Pd2Mn4Nb7 (space group C2/m, no. 12); r2SCAN; total spin moment 0.00 μB/formula unit
NiAs-type CrSb; r2SCAN (remark: other calculations of this phase find no net moment); net magnetic moment 3.08 μB per formula unit
Zr2La2O5S2 (space group I4/mmm, no. 139); r2SCAN; total magnetic moment 0.00 μB/formula unit
InRbO2 (space group P3121, no. 152); r²SCAN+rVV10; net moment per formula unit 0.00 μB